First-principles data

[r²SCAN+rVV10] magnesium antimonate (001) [P4₂/mnm] with a HgCdTe₂(001) [P-4m2] [zincblende (100)] overlayer, lattice match 2: ideal work of separation = 0.607 J/m^2, minimum interfacial distance = 2.48 Å, interface dipole Δ = -1.53 eV
[r²SCAN+rVV10] barium titanate (11-20) [R3m] with a magnesium selenide (100) [Fm-3m] overlayer: ideal work of separation = 0.94 J/m^2, minimum interfacial distance = 2.02 Å, interface dipole Δ = 1.33 eV